DFT results

Within HSE06, MgSb2S4 (Pnma) is found to have a calculated minimum direct energy gap of 1.93 eV.
GaAm3O6 (Cmc21) was studied in HSE06, where its calculated minimum direct energy gap equals 2.78 eV.
Within HSE06, SiPI (Pca21) is found to have a calculated minimum direct energy gap of 3.14 eV, a calculated fundamental gap including spin–orbit effects of 2.64 eV and a calculated direct gap Eg,dir with spin-orbit coupling included of 2.91 eV.
Within HSE06, MgScHfTiO6 (R3) is found to have a calculated minimum direct energy gap of 2.47 eV.
CeCuMgS3 (P21/m) was studied in HSE06, where its calculated minimum direct energy gap equals 1.62 eV.
Within r2SCAN, BeInAlS4 (I-4) is found to have a calculated minimum direct energy gap of 2.90 eV.
Within HSE06, SbB3O6 (C2) is found to have a calculated minimum direct energy gap of 5.85 eV, a calculated fundamental gap including spin–orbit effects of 5.29 eV and a calculated direct gap Eg,dir with spin-orbit coupling included of 5.81 eV.
AcPtPuO6 (P-31c) was studied in HSE06, where its calculated minimum direct energy gap equals 2.65 eV.
Lu2TiO5 (Cmcm) was studied in HSE06, where its calculated minimum direct energy gap equals 4.88 eV.
Within r2SCANh, Ag2HgSiTe2Se2 (Fmm2) (treated as non-magnetic) is found to have a calculated minimum direct energy gap of 0.78 eV and a volumetric mass density of 6.21 g/cc.
Hf2ON2 (P1) was studied in HSE06, where its calculated minimum direct energy gap equals 3.11 eV, its calculated fundamental gap including spin–orbit effects equals 3.02 eV and its calculated direct gap Eg,dir with spin-orbit coupling included equals 3.11 eV.
Within HSE06, Na2Ce2US6 (C2/m) is found to have a calculated minimum direct energy gap of 2.73 eV.
Experiment gives LiNbO3 (R3c) a smallest direct gap of 4.3 eV (single crystal, 298 K, direct transition). ilmenite-type lithium niobate (R-3) was studied in r2SCAN, where its calculated minimum direct energy gap equals 4.42 eV.
FrKHfO3 (Cmcm) was studied in r2SCAN, where its calculated minimum direct energy gap equals 3.99 eV, its calculated fundamental gap including spin–orbit effects equals 3.90 eV and its calculated direct gap Eg,dir with spin-orbit coupling included equals 3.97 eV.
Mo3Se2S4 (P3m1) was studied in HSE06, where its calculated minimum direct energy gap equals 1.19 eV and its calculated fundamental gap including spin–orbit effects equals 1.15 eV.
Na3La2TiS6 (C2/m) was studied in HSE06, where its calculated minimum direct energy gap equals 2.28 eV.
Ca4SeS3 (P2/c) was studied in HSE06, where its calculated minimum direct energy gap equals 3.25 eV and its calculated fundamental gap including spin–orbit effects equals 3.19 eV.
Within r2SCANh, chalcopyrite BeSiAs2 is found to have a calculated minimum direct energy gap of 1.77 eV, a volumetric mass density of 4.12 g/cc and a formation energy ΔEcp relative to the most competing phases of -123 meV/atom.
KMgFe(PO4)2 (P21/c) was studied in HSE06, where its calculated minimum direct energy gap equals 4.04 eV.
Within HSE06, CdFe4V2O12 (R3m) is found to have a calculated minimum direct energy gap of 3.22 eV, a volumetric mass density of 4.53 g/cc and a formation energy ΔEcp relative to the most competing phases of 64 meV/atom.
Within r2SCAN+rVV10, Mg4MnSe5 (Cm) is found to have a calculated minimum direct energy gap of 2.88 eV.
Within HSE06, Y2SeF4 (R-3m) is found to have a calculated minimum direct energy gap of 4.26 eV, a calculated fundamental gap including spin–orbit effects of 4.12 eV and a calculated direct gap Eg,dir with spin-orbit coupling included of 4.12 eV.
LiSbTeO6 (P-31c) was studied in HSE06, where its calculated minimum direct energy gap equals 4.57 eV.
Within HSE06, Ca2MoO5 (C2) is found to have a calculated minimum direct energy gap of 4.49 eV.